First-principles data

With r2SCAN+rVV10, we obtain for Mg(H2SO4)2(HSO4)2 (P2_1/c, No. 14) an elastic stiffness constant C46 of -7.0 GPa.